First-principles data

RbKF6 (C2/m) | r²SCAN | field gradient Vzz (Rb) 7.17 ×10²¹ V/m² | field gradient's asymmetry (Rb) 0.22 | quadrupole coupling size (Rb) 23.1 MHz | highest NQR line (Rb) 11.7 MHz | field gradient Vzz (K) 3.18 ×10²¹ V/m² | field gradient's asymmetry (K) 0.25
orthorhombic Fe₂IrPt₂ (Immm, No. 71) | r²SCAN | field gradient Vzz (Fe) -1.87 ×10²¹ V/m² | field gradient's asymmetry (Fe) 0.26
C17H13N3OS (P21/m) | r2SCAN+rVV10 | field gradient Vzz (O) 15.3 ×10²¹ V/m² | field gradient's asymmetry (O) 0.64 | quadrupole coupling size (O) 9.45 MHz | highest NQR line (O) 2.65 MHz | field gradient Vzz (S) 18.2 ×10²¹ V/m² | field gradient's asymmetry (S) 0.83
tetragonal FrBi₄F₁₃ (I4̄, No. 82) | r²SCAN | field gradient Vzz (Fr) -30.9 ×10²¹ V/m² | field gradient's asymmetry (Fr) 0.00 | field gradient Vzz (Bi) -36.7 ×10²¹ V/m² | field gradient's asymmetry (Bi) 0.32 | quadrupole coupling size (Bi) 374 MHz | highest NQR line (Bi) 61.9 MHz
rhombohedral Hg₂SnBr₂ (R3̄m, No. 166) | r2SCAN+rVV10 | field gradient Vzz (Sn) 1.81 ×10²¹ V/m² | field gradient's asymmetry (Sn) 0.00 | field gradient Vzz (Br) 2.94 ×10²¹ V/m² | field gradient's asymmetry (Br) 0.00 | quadrupole coupling size (Br) 21.9 MHz | highest NQR line (Br) 11.0 MHz
orthorhombic Ta₂Pt (Fmmm, No. 69) | r²SCAN | field gradient Vzz (Ta) 3.28 ×10²¹ V/m² | quadrupole coupling size (Ta) 251 MHz | highest NQR line (Ta) 51.6 MHz
NH4NaS (R-3m) | r2SCAN+rVV10 | field gradient Vzz (Na) -0.026 ×10²¹ V/m² | field gradient's asymmetry (Na) 0.00 | quadrupole coupling size (Na) 0.066 MHz | highest NQR line (Na) 0.033 MHz | field gradient Vzz (N) 0.87 ×10²¹ V/m² | field gradient's asymmetry (N) 0.00
hexagonal Sc₂Fe₃Rh (P6₃/mmc, No. 194) | r²SCAN | field gradient Vzz (Sc) -0.23 ×10²¹ V/m² | field gradient's asymmetry (Sc) 0.00 | quadrupole coupling size (Sc) 1.22 MHz | highest NQR line (Sc) 0.262 MHz | field gradient Vzz (Fe) -5.44 ×10²¹ V/m² | field gradient's asymmetry (Fe) 0.30
monoclinic TlCaPS₄ (P2₁/m, No. 11) | r2SCAN+rVV10 | field gradient Vzz (Tl) 6.26 ×10²¹ V/m² | field gradient's asymmetry (Tl) 0.43 | field gradient Vzz (Ca) 1.70 ×10²¹ V/m² | field gradient's asymmetry (Ca) 0.67 | quadrupole coupling size (Ca) 1.68 MHz | highest NQR line (Ca) 0.343 MHz
monoclinic Cs₆Au₃I₂Br (C2/m, No. 12) | r2SCAN+rVV10 | field gradient Vzz (I) 1.00 ×10²¹ V/m² | field gradient's asymmetry (I) 0.01 | quadrupole coupling size (I) 16.7 MHz | highest NQR line (I) 5.00 MHz | field gradient Vzz (Br) 1.12 ×10²¹ V/m² | field gradient's asymmetry (Br) 0.08
hexagonal TiCoGa (P6̄2m, No. 189) | r²SCAN | field gradient Vzz (Ti) 0.79 ×10²¹ V/m² | field gradient's asymmetry (Ti) 0.62 | quadrupole coupling size (Ti) 4.73 MHz | highest NQR line (Ti) 0.973 MHz | field gradient Vzz (Ga) 6.22 ×10²¹ V/m² | field gradient's asymmetry (Ga) 0.23
CaPd5Si (P4/mmm) | r²SCAN | field gradient Vzz (Ca) -0.61 ×10²¹ V/m² | field gradient's asymmetry (Ca) 0.00 | quadrupole coupling size (Ca) 0.604 MHz | highest NQR line (Ca) 0.129 MHz | field gradient Vzz (Si) -0.20 ×10²¹ V/m² | field gradient's asymmetry (Si) 0.00
rhombohedral RbCeTe₂ (R3̄m, No. 166) | r2SCAN+rVV10 | field gradient Vzz (Rb) -2.70 ×10²¹ V/m² | field gradient's asymmetry (Rb) 0.00 | quadrupole coupling size (Rb) 8.71 MHz | highest NQR line (Rb) 4.36 MHz | field gradient Vzz (Te) 0.28 ×10²¹ V/m² | field gradient's asymmetry (Te) 0.08
tetragonal CoTaNbO₆ (P4₂nm, No. 102) | r2SCAN+U | field gradient Vzz (Co) -9.13 ×10²¹ V/m² | field gradient's asymmetry (Co) 0.19 | quadrupole coupling size (Co) 92.7 MHz | highest NQR line (Co) 19.8 MHz | field gradient Vzz (Ta) 7.67 ×10²¹ V/m² | field gradient's asymmetry (Ta) 0.89
Co5InAl4 (P4/mmm) | r²SCAN | field gradient Vzz (In) -2.79 ×10²¹ V/m² | field gradient's asymmetry (In) 0.12 | quadrupole coupling size (In) 52.1 MHz | highest NQR line (In) 8.67 MHz
orthorhombic Sc₃InO (Cmcm, No. 63) | r²SCAN | field gradient Vzz (In) 18.6 ×10²¹ V/m² | field gradient's asymmetry (In) 0.30 | quadrupole coupling size (In) 348 MHz | highest NQR line (In) 57.5 MHz | field gradient Vzz (O) 0.85 ×10²¹ V/m² | field gradient's asymmetry (O) 0.78
orthorhombic MnVSbO₆ (Pbcn, No. 60) | r2SCAN+U | field gradient Vzz (Mn) -1.31 ×10²¹ V/m² | field gradient's asymmetry (Mn) 0.13 | quadrupole coupling size (Mn) 10.4 MHz | highest NQR line (Mn) 3.12 MHz | field gradient Vzz (V) 4.49 ×10²¹ V/m² | field gradient's asymmetry (V) 0.13
hexagonal MnScO₃ (P6₃cm, No. 185) | r2SCAN+U | field gradient Vzz (Mn) 4.10 ×10²¹ V/m² | field gradient's asymmetry (Mn) 0.04 | quadrupole coupling size (Mn) 32.7 MHz | highest NQR line (Mn) 9.82 MHz
tetragonal V₃Fe (P4/mmm, No. 123) | r²SCAN | field gradient Vzz (Fe) 3.41 ×10²¹ V/m² | field gradient's asymmetry (Fe) 0.00
triclinic C₁₇H₁₃ClCuN₄O₄ (P1̄, No. 2) | r2SCAN+rVV10 | field gradient Vzz (Cu) -14.4 ×10²¹ V/m² | field gradient's asymmetry (Cu) 0.14 | quadrupole coupling size (Cu) 76.4 MHz | highest NQR line (Cu) 38.3 MHz | field gradient Vzz (Cl) 4.51 ×10²¹ V/m² | field gradient's asymmetry (Cl) 0.67
PTeO5 (Pnma) | r²SCAN | field gradient Vzz (P) 0.88 ×10²¹ V/m² | field gradient's asymmetry (P) 0.27 | field gradient Vzz (Te) -18.4 ×10²¹ V/m² | field gradient's asymmetry (Te) 0.23
Ag3PuI2Cl6 (C2/m) | r2SCAN+U | field gradient Vzz (I) -44.7 ×10²¹ V/m² | field gradient's asymmetry (I) 0.42 | quadrupole coupling size (I) 744 MHz | highest NQR line (I) 216 MHz
Ti2NbN (R-3m) | r²SCAN | field gradient Vzz (Ti) -0.03 ×10²¹ V/m² | field gradient Vzz (Nb) -2.24 ×10²¹ V/m² | field gradient's asymmetry (Nb) 0.00 | quadrupole coupling size (Nb) 17.4 MHz | highest NQR line (Nb) 2.89 MHz | field gradient Vzz (N) -0.15 ×10²¹ V/m²
BiMn2O6 (P-31m) | r2SCAN+U | field gradient Vzz (Mn) -0.068 ×10²¹ V/m² | field gradient's asymmetry (Mn) 0.00 | quadrupole coupling size (Mn) 0.541 MHz | highest NQR line (Mn) 0.162 MHz